Computed values

crystal & space group & functional & remark & result \\
\hline
CaSc2HfO6 & R3 & DFT (r2SCAN) & without LO-TO splitting & highest-frequency Γ mode without LO–TO splitting 664 cm-1 \\
In8Sn & I4/mmm & DFT (r2SCAN) & - & cell volume per atom 26.4 A^3/atom \\
RuRh4Pt4 & I4/mmm & DFT (r2SCAN) & - & real permittivity ε′ at 633 nm -30; imaginary part of the dielectric function at 633 nm 31 \\
In2ZrTiF10 & Cm & DFT (PBEsol) & - & ΔHf -3.01 eV atom⁻¹ \\